Calculated properties

r2SCAN meta-GGA predicts that AsKO$_{5}$Zr [C2/c] has a cell volume of 466.7 Å³, a number of atoms in the cell of 32 and a volume per atom of 14.58 Å³.

HSE06 hybrid DFT predicts that BGa$_{5}$InP$_{7}$ [R3m] has a unit cell volume (hexagonal axes) of 834.1 Å³ and a number of atoms in the cell of 42.